crystal, symmetry, method, cell volume V (Z = 2) [Å³]
Sr2CdGeN, P2_1/m, PBEsol, 242.4